Calculated properties

Ti3Au2Al3 [Pmmm] by DFT (r2SCAN) → number of 3d electrons per titanium atom in filled states 3.0, Ti 3d-band center vs. E_F (occupied states) -1.73 eV, number of 5d electrons per gold atom in filled states 9.5, Au 5d-band center vs. E_F (occupied states) -5.74 eV, number of 3p electrons per aluminum atom in filled states 2.5, Al 3p-band center vs. E_F (occupied states) -3.59 eV
Sr3RhAmO6 [R-3c, no. 167] by hybrid DFT (HSE06) → calculated minimum vertical gap between the valence and conduction bands 3.21 eV
CdSb2H4F16 [P-1] by r2SCAN+rVV10 → calculated minimum vertical gap between the valence and conduction bands 5.50 eV, calculated band gap with SOC 5.45 eV
Mn3CrS6 [R-3] by DFT (r2SCAN) (remark: metallic, and in good metals electrons carry most of the heat) → B/G 2.30, longitudinal wave speed c_L 5.13 km/s, transverse wave speed c_T 2.69 km/s, Debye-averaged speed of sound 3.01 km/s, Debye characteristic temperature 340 K, theoretical minimum κ_L 0.84 W/mK
RbMnHP3O10 [C2, no. 5] by hybrid DFT (HSE06) → largest unsigned sphere-projected magnetic moment among manganese sites 3.36 Bohr magnetons
Tl3TmBi2Se6 [C2/m, no. 12] by r2SCAN+rVV10 shifted to the HSE06 gap (remark: 4f levels left out) → calculated excess of the optical onset over the energy gap 0.68 eV, threshold energy for direct absorption of 10 per micrometer 2.23 eV, direct optical absorption coefficient α at λ = 589 nm 7.3 per μm, photovoltaic efficiency limit of a 0.5 μm film from direct optical transitions 14.6 %
TiAg4 [I4/m, no. 87] by DFT (r2SCAN) → elastic stiffness constant C11 155 GPa, elastic stiffness constant C12 79.2 GPa, elastic stiffness constant C13 97.3 GPa, elastic stiffness constant C33 137 GPa, elastic stiffness constant C44 65.0 GPa, elastic stiffness constant C66 50.4 GPa
Al4BiAsSb2 [R3m, no. 160] by DFT (r2SCAN) → CBM effective mass 0.10 m0
Nb5Ge3B [Pnma, no. 62] by DFT (r2SCAN) → density 8.15 g/cc, energy relative to the most stable decomposition products 152 meV atom⁻¹, cohesive energy per atom 6.03 eV atom⁻¹, DOS at the Fermi level 0.40 per eV per atom
C12H12Br2Cl2AuN2 [P-1, no. 2] by r2SCAN+D3(BJ) (remark: doubtful: the cells may be in different spin or electronic states, so their differences needn't come from the stated change) → calculated E_gap 0.00 eV
Sb2S5 [P21, no. 4] by DFT (r2SCAN) → electronic dielectric permittivity ε_el (r2SCAN meta-GGA) 6.16
Sc3ZrCu2 [P4/mmm] by DFT (r2SCAN) → EFG V_zz (Zr) 0.81 ×10²¹ V/m², η_Q(Zr) 0.00, Zr quadrupolar coupling constant C_Q (absolute value) 3.45 MHz, highest nuclear quadrupole resonance frequency of zirconium 1.04 MHz, EFG V_zz (Cu) -0.55 ×10²¹ V/m², η_Q(Cu) 0.00